Calculated properties

At the r2SCAN with HSE06's shift level, amorphous As33Te67 (remark: a learned potential made the glass) shows a refractive index at a wavelength of 1550 nm of 4.596.